DFT results

According to DFT (r2SCAN), cubic Y7Mg [Fm-3m] has a plasma frequency ω_p of 2.32 eV, a v_F,rms of 2.10 ×10⁵ m/s and a λ × ρ_0 of 21.4 ×10⁻¹⁶ Ω m².
According to DFT (r2SCAN), tetragonal La2Co3PdAs4 [P-4m2] has a plasma frequency ω_p of 2.77 eV, a v_F,rms of 3.75 ×10⁵ m/s, a λ × ρ_0 of 26.7 ×10⁻¹⁶ Ω m², a lowest plasma frequency ω_p of 2.27 eV, a largest principal value of ω_p of 3.00 eV and a product of resistivity and electron mean free path along the most favourable axis of 22.8 ×10⁻¹⁶ Ω m².
According to DFT (r2SCAN), orthorhombic Ti6BiSb [Amm2] has a plasma frequency ω_p of 1.93 eV, a v_F,rms of 1.99 ×10⁵ m/s, a λ × ρ_0 of 28.1 ×10⁻¹⁶ Ω m², a lowest plasma frequency ω_p of 1.81 eV, a largest principal value of ω_p of 2.14 eV and a product of resistivity and electron mean free path along the most favourable axis of 23.0 ×10⁻¹⁶ Ω m².
According to DFT (r2SCAN), tetragonal La5Zn4In [P4/mmm] has a plasma frequency ω_p of 3.61 eV, a v_F,rms of 3.89 ×10⁵ m/s, a λ × ρ_0 of 18.1 ×10⁻¹⁶ Ω m², a lowest plasma frequency ω_p of 3.42 eV, a largest principal value of ω_p of 3.70 eV and a product of resistivity and electron mean free path along the most favourable axis of 16.7 ×10⁻¹⁶ Ω m².
At the DFT (r2SCAN) level, orthorhombic Fe5Co6Al [Immm] shows a plasma frequency ω_p of 5.93 eV, a v_F,rms of 9.04 ×10⁵ m/s, a λ × ρ_0 of 13.7 ×10⁻¹⁶ Ω m², a lowest plasma frequency ω_p of 5.79 eV, a largest principal value of ω_p of 6.08 eV and a product of resistivity and electron mean free path along the most favourable axis of 13.0 ×10⁻¹⁶ Ω m².
According to DFT (r2SCAN), Fe2CoNiN [P4/mmm] has a plasma frequency ω_p of 3.75 eV, a v_F,rms of 3.28 ×10⁵ m/s, a λ × ρ_0 of 12.6 ×10⁻¹⁶ Ω m², a lowest plasma frequency ω_p of 3.74 eV, a largest principal value of ω_p of 3.76 eV and a product of resistivity and electron mean free path along the most favourable axis of 12.6 ×10⁻¹⁶ Ω m².
According to DFT (r2SCAN), hexagonal Sc3IrGa3Si2 [P-62m] has a plasma frequency ω_p of 2.94 eV, a v_F,rms of 4.85 ×10⁵ m/s, a λ × ρ_0 of 28.9 ×10⁻¹⁶ Ω m², a lowest plasma frequency ω_p of 2.87 eV, a largest principal value of ω_p of 3.06 eV and a product of resistivity and electron mean free path along the most favourable axis of 21.9 ×10⁻¹⁶ Ω m².
According to DFT (r2SCAN), rhombohedral CoAuSe2 [R-3m] has a plasma frequency ω_p of 0.38 eV, a v_F,rms of 1.76 ×10⁵ m/s, a λ × ρ_0 of 641 ×10⁻¹⁶ Ω m², a lowest plasma frequency ω_p of 0.36 eV, a largest principal value of ω_p of 0.43 eV and a product of resistivity and electron mean free path along the most favourable axis of 527 ×10⁻¹⁶ Ω m².
At the DFT (r2SCAN) level, cubic ordered Zr0.5Ti0.5Fe [Fm-3m] shows a plasma frequency ω_p of 5.59 eV, a v_F,rms of 5.08 ×10⁵ m/s, a λ × ρ_0 of 8.57 ×10⁻¹⁶ Ω m² and a current spin polarisation P of 26 %.
According to r2SCAN+rVV10, monoclinic Y6Sb2PTe3 [C2/m] has a plasma frequency ω_p of 2.60 eV, a v_F,rms of 4.81 ×10⁵ m/s, a λ × ρ_0 of 37.1 ×10⁻¹⁶ Ω m², a lowest plasma frequency ω_p of 2.23 eV, a largest principal value of ω_p of 3.16 eV and a product of resistivity and electron mean free path along the most favourable axis of 24.9 ×10⁻¹⁶ Ω m².
At the DFT (r2SCAN) level, tetragonal Cu2AuGeS4 [I-42m] shows a plasma frequency ω_p of 2.53 eV, a v_F,rms of 2.53 ×10⁵ m/s, a λ × ρ_0 of 21.7 ×10⁻¹⁶ Ω m², a lowest plasma frequency ω_p of 2.33 eV, a largest principal value of ω_p of 2.63 eV and a product of resistivity and electron mean free path along the most favourable axis of 19.7 ×10⁻¹⁶ Ω m².
At the DFT (r2SCAN) level, orthorhombic CaCoRu2B2 [Cmmm] shows a plasma frequency ω_p of 3.29 eV, a v_F,rms of 3.30 ×10⁵ m/s, a λ × ρ_0 of 17.2 ×10⁻¹⁶ Ω m², a lowest plasma frequency ω_p of 2.91 eV, a largest principal value of ω_p of 3.47 eV and a product of resistivity and electron mean free path along the most favourable axis of 15.0 ×10⁻¹⁶ Ω m².
At the DFT (r2SCAN) level, tetragonal Ti2TaIn [P4/mmm] shows a plasma frequency ω_p of 3.32 eV, a v_F,rms of 3.49 ×10⁵ m/s, a λ × ρ_0 of 16.4 ×10⁻¹⁶ Ω m², a lowest plasma frequency ω_p of 1.96 eV, a largest principal value of ω_p of 3.82 eV and a product of resistivity and electron mean free path along the most favourable axis of 12.8 ×10⁻¹⁶ Ω m².
At the DFT (r2SCAN) level, ScPdP [P21/m] shows a plasma frequency ω_p of 1.18 eV, a v_F,rms of 2.38 ×10⁵ m/s, a λ × ρ_0 of 93.7 ×10⁻¹⁶ Ω m², a lowest plasma frequency ω_p of 0.87 eV, a largest principal value of ω_p of 1.36 eV and a product of resistivity and electron mean free path along the most favourable axis of 66.5 ×10⁻¹⁶ Ω m².
According to DFT (r2SCAN), Y2Zn3Ga2 [C2/m] has a plasma frequency ω_p of 4.44 eV, a v_F,rms of 6.21 ×10⁵ m/s, a λ × ρ_0 of 16.0 ×10⁻¹⁶ Ω m², a lowest plasma frequency ω_p of 3.90 eV, a largest principal value of ω_p of 4.91 eV and a product of resistivity and electron mean free path along the most favourable axis of 13.4 ×10⁻¹⁶ Ω m².
At the DFT (r2SCAN) level, Y12MgNi6 [Im-3] shows a plasma frequency ω_p of 1.42 eV, a v_F,rms of 1.24 ×10⁵ m/s, a λ × ρ_0 of 32.8 ×10⁻¹⁶ Ω m² and a current spin polarisation P of -17 %.